hexagonal Au2PaSn (space group No. 194) was studied in DFT-r2SCAN, where its cell volume (Z = 2) equals 179.7 Å³ and its volume per atom equals 22.46 Å³.